When Ba4LaRu3O12 (C2/m) is calculated with r2SCAN, the volume of the conventional unit cell (40 atoms) is 609.2 Å³ and the volume per atom is 15.23 Å³.